GGA-PBEsol predicts that Fr3KBr4 [Cmmm] has a V/N of 46 Å^3/atom.

r2SCAN+D3(BJ) gives AtIBr2 [No. 36] (remark: doubtful) a CBM effective mass of 0.35 m_e.